Computed values

Pt8SiB2 in C2/m; r2SCAN meta-GGA (remark: metallic, and in good metals electrons carry most of the heat); bulk over shear modulus 4.67; longitudinal sound speed 3.98 km/s; transverse sound speed 1.63 km/s; mean sound speed 1.84 km/s; Debye temperature 226 K; minimum lattice thermal conductivity 0.69 W/(m K)